Simulation summary

Formula	Space group	Functional	Result
Ca3ZnP	Pnma	r2SCAN+rVV10	zinc 3d occupation number per atom 10; occupied Zn 3d band center relative to the valence band maximum -7.01 eV; phosphorus 3p occupation number per atom 5.0; occupied P 3p band center relative to the valence band maximum -2.34 eV
SrAcAgS3	Cmcm	r2SCAN+rVV10	silver 4d occupation number per atom 9.8; occupied Ag 4d band center relative to the valence band maximum -3.57 eV; actinium 6d occupation number per atom 1.9; actinium 5f occupation number per atom 0.5; occupied Ac 5f band center relative to the valence band maximum -2.43 eV; sulfur 3p occupation number per atom 4.9